Calculated properties

tetragonal Ga2 Ge1 Re1 in P4<sub>2</sub>nm, No. 102 by r²SCAN -> net magnetisation per formula unit 0.00 Bohr magnetons
Ba2BiIrO6 in Fm-3m by LAK -> magnetic moment 2.0 μB/formula unit
Cs2NaLuF6 in Fm-3m by r²SCAN -> net magnetic moment 0.00 μB/formula unit
monoclinic I5 Pt1 Tl2 in P2/m, No. 10 by r2SCAN+rVV10 -> total magnetic moment 0.00 μB per formula unit
monoclinic O4 Pu1 Tl2 in C2/m, No. 12 by r²SCAN -> total spin moment 0.00 μB per formula unit
tetragonal Al2 Co1 Pt1 in P4/mmm, No. 123 by GGA-PBE -> total spin moment 0.77 μB per formula unit
skutterudite CeP₁₂Ru₄ by GGA-PBE -> magnetic moment per formula unit 0.00 μB
orthorhombic La1 S4 Sc2 in Pnma, No. 62 by r²SCAN -> net magnetic moment 0.00 μB/formula unit
cubic Co1 Fe3 Ti4 in Im-3m, No. 229 by r²SCAN -> total magnetic moment per formula unit 1.1 μB
hexagonal Se1 Ta2 in P6<sub>3</sub>/mmc, No. 194 by r2SCAN+rVV10 -> total spin moment 0.00 μB per formula unit
cubic Ta3 Ti1 W4 in Im-3m, No. 229 by r²SCAN -> total magnetic moment per formula unit 0.00 μB
rhombohedral Fe1 Ni1 in R-3m, No. 166 by MS2 -> magnetic moment per formula unit 3.43 μB
rhombohedral Ca1 Cu3 Ir1 Mg1 in R3m, No. 160 by r²SCAN -> total magnetic moment 0.00 μB/formula unit
UOBr in P4/nmm by r2SCAN+rVV10 -> magnetic moment 0.00 μB per formula unit
cubic Al4 Co8 Sc3 Zr1 in Pm-3m, No. 221 by HSE12s (remark: doubtful; another spin order may be lower) -> total spin moment 10.95 μB/formula unit
trigonal C2 N3 Ti2 W3 in P3m1, No. 156 by GGA-PBEsol -> magnetic moment 0.20 μB/formula unit
RbTeBr5 in C2 by r2SCAN+rVV10 -> total spin moment 0.00 μB/formula unit
tetragonal Cu1 Fe1 K1 S2 in I-4m2, No. 119 by r²SCAN -> total spin moment 0.00 μB/formula unit
tetragonal Ni5 Si1 Zn2 in I4/mmm, No. 139 by r²SCAN -> net magnetisation per formula unit 0.00 Bohr magnetons
triclinic Pd2 S12 Sn1 in P1, No. 1 by r2SCAN+rVV10 -> net moment per formula unit 0.00 μB
Ba4AlSi3 in Cm by r²SCAN -> magnetic moment 0.34 μB per formula unit
trigonal Al4 Co3 Cu1 in P3m1, No. 156 by v2-sregTM (remark: another spin order may be lower) -> magnetic moment 4.33 μB/formula unit
orthorhombic In3 Pd1 in Cmcm, No. 63 by r²SCAN -> magnetic moment 0.00 μB/formula unit
triclinic F6 K1 Na1 Rb1 Tl1 in P-1, No. 2 by HSEsol -> magnetic moment 0.00 μB/formula unit